1. Ca2P2O7 [C2/m]: SCAN+rVV10 volume of the unit cell 284.0 Å³, number of atoms in the cell 22
2. Sr3Al2Ge4 [C2/m]: r2SCAN volume of the unit cell (18 atoms) 442.3 Å³, volume per atom 24.57 Å³
3. SrCaCdI6 [P312]: r2SCAN+D3(BJ) volume of the unit cell 369.7 Å³, number of atoms in the cell 9
4. scandium oxide [R-3c]: MACE-MPA-0 (machine-learned potential) volume of the unit cell (hexagonal axes, Z = 6) 358.6 Å³
5. PbSn2ZnTe4 [P4mm]: r2SCAN volume of the unit cell (Z = 1) 250.4 Å³, volume per atom 31.30 Å³
6. ZrTaTi2Si4 [Pmmm]: PET-OMAD-S (machine-learned potential) volume of the unit cell (8 atoms) 122.8 Å³
7. cotunnite-type barium bromide: rVV10 volume of the unit cell (Z = 4) 411.8 Å³, volume per atom 34.32 Å³
8. Ag2BeSiTe4 [I-4]: r2SCAN volume of the unit cell 449.1 Å³, number of atoms in the cell 16, volume per atom 28.07 Å³
9. titanium ditelluride [Fd-3m]: MACE-MPA-0 (machine-learned potential) volume of the unit cell 1352 Å³, number of formula units Z 16, volume per atom 28.16 Å³
10. BaSrW2O8 [I-4m2]: PBEsol volume of the unit cell (24 atoms) 428.2 Å³
11. Nb4Rh4AsP3 [Pm]: BEEF-vdW volume of the unit cell (12 atoms) 176.7 Å³
12. InScSeTe2 [R-3m]: r2SCAN+rVV10 volume of the unit cell (hexagonal axes) 867.9 Å³, number of formula units Z 6
13. HfIrPd [Cmcm]: r2SCAN volume of the unit cell (Z = 4) 202.4 Å³
14. TiAuIn2 [P4/mmm]: r2SCAN volume of the unit cell 76.53 Å³, number of atoms in the cell 4, volume per atom 19.13 Å³
15. In2AlGa5Sb2As6 [Fmm2]: mBEEF volume of the unit cell (64 atoms) 1653 Å³
16. HgCd3S3Se [P3m1]: r2SCAN volume of the unit cell (8 atoms) 211.3 Å³
17. Fr2AuBr5 [P4/mmm]: r2SCAN volume of the unit cell 321.9 Å³, number of atoms in the cell 8
18. GeSi4C [P3m1]: r2SCAN volume of the unit cell (Z = 1) 104.4 Å³
19. Sb4Se4Br3Cl [Cm]: LDA volume of the unit cell 666.2 Å³, number of formula units Z 2
20. ZrCu4ZnAl2 [P4/mmm]: r2SCAN+SOC volume of the unit cell (8 atoms) 112.1 Å³
21. Gd3In2As4 [Pnnm]: PBE+U volume of the unit cell (Z = 2) 488.9 Å³
22. wurtzite MgO [P63mc]: PBEsol volume of the unit cell 47.32 Å³, number of atoms in the cell 4
23. yttrium orthovanadate [Cmcm]: r2SCAN volume of the unit cell (Z = 4) 357.8 Å³
24. Ga3Al2Sb5 [R3m]: MACE-MPA-0 (machine-learned potential) volume of the unit cell (hexagonal axes, 30 atoms) 895.5 Å³, volume per atom 29.85 Å³